Calculated properties

Task: estimate the PBEsol result for ordered Ba0.5Sr0.5O (P4/mmm).
Answer: elastic Debye temperature 355.1 K

Q: What does VASP (PBEsol with hybrid band edges) give for GaSe:Zn (N_Zn = 10^17.6 cm⁻³, T_growth = 800 °C, anion share = 1) (remark: in holes, at the solubility limit)?
A: The log10 of the doping limit per cm³ is 15.65.